Simulation summary

Compound & Space group & System & Functional & Result \\
\hline
Au$_2$In & I4/mcm, tetragonal & (101)-oriented surface, d$_{slab}$ = 13.6 Å & GAM & WF 4.36 eV \\
K$_2$FeBr$_4$ & P$\bar{1}$, triclinic & - & r2SCAN+U+rVV10 & electron effective mass for density of states calculations 25 m0; electron effective density of states (Nc) at 300 K 3.1e+21 cm⁻³; gap to the next-higher conduction band in the same spin channel 0.00 eV; effective mass of a hole (m*$_h$) 44 m0; valence band DOS mass 17 m0; hole effective density of states (Nv) at 300 K 1.7e+21 cm⁻³ \\